DFT results

Q: What does DFT (r2SCAN) give for Hf4Ru5In (R-3m) (slab: large)?
A: The adsorption energy of H2O by r2SCAN is -0.82 eV, the adsorption energy of NH3 by r2SCAN is -1.00 eV and the adsorption energy of H2O less that of NH3 by r2SCAN is 0.177 eV.